Simulation summary

compound  symmetry  theory  energy below which phonons contribute half of the electrical resistivity at 77 K [meV]
Nb<sub>6</sub>AlTe  Pm-3  PBEsol with spin–orbit coupling  17
Nb<sub>4</sub>AlC<sub>3</sub> MAX phase  -  r²SCAN  21
LaPdGe<sub>2</sub>  Cmcm  r²SCAN  10
W<sub>2</sub>CoB<sub>2</sub>  Immm  r²SCAN  20